DFT results

We ran PET-OMAD-S (machine-learned potential) on TlSnSbBr6 [P312] ((0001) biaxial strain, ε = -3.6%) and found that its cell volume per atom is 36 Å³ per atom.
We ran r²SCAN on RbSr(CO3)F [P-6m2] (remark: signs depend on the cell's orientation) and found that its electronic part of the linear electro-optic coefficient r22 is -1.37 pm/V.